Formula, Space group, Functional, Theoretical direct gap Eg^dir [eV], Theoretical SOC-corrected band gap [eV]
cerium plutonium chloride (CePuCl6), "P-6, #174", r2SCAN+U, 1.53, 1.53